## In2Pd6Te in P-62m, no. 189
r²SCAN results
DOS(E_F) (with SOC): 0.23 per eV per atom

## PdNiNaO4 in Imma, no. 74
HSE06 results
maximum absolute site-projected moment within Ni spheres: 0.93 μB